With r²SCAN, we obtain for H_O in Zn₀.₂Sn₀.₂O₀.₆ glass (site-averaged, EF at the VBM, chemical potentials referenced to molecular H₂ and O₂) (remark: the same calculation in HSE06 failed its lab check; a learned potential made the glass; only 2 of 6 sites gave a value) a formation energy for q = 0 of 4.32 eV.